{"formula": "orthorhombic TaON", "sg": "Pca21", "case": "wavelength: 193", "xc": "HSE06 with independent particles", "linear absorption coefficient at a wavelength of 193 nm from HSE06 hybrid-functional bands [per μm]": 110.92, "electronic dielectric constant ε∞ (HSE06, IPA)": 6.55, "Abbe number νd calculated with HSE06 bands": 16.5}